Calculations on NNbS (No. 11) with r2SCAN+rVV10 yield a magnetic moment per formula unit of 0.00 μB.
With r2SCAN, we obtain for AuScW2O8 (P2/c) a magnetic moment per formula unit of 0.00 μB.
Calculations on lithium manganese telluride (Li2Mn3Te4) (No. 8) with PBEsol (remark: another spin order may be lower) yield a magnetic moment per formula unit of 14.10 μB.
With r2SCAN, we obtain for cadmium scandium oxide (CdSc2O4) (No. 63) a magnetic moment per formula unit of 0.00 μB.
With B3PW91, we obtain for BaCoS2O8 (C2/m) (remark: other calculations of this phase find no net moment) a magnetic moment per formula unit of 3.0 μB.
With PBEsol, we obtain for Cs6S4Si (No. 186) a magnetic moment per formula unit of 0.00 μB.
With r2SCAN, we obtain for barium scandium oxide (Ba3Sc2O7) (No. 139) (remark: the magnetic order is undecided) a magnetic moment per formula unit of 2.00 μB.
With r2SCAN, we obtain for CaO6RhTe (No. 149) a magnetic moment per formula unit of 1.00 μB.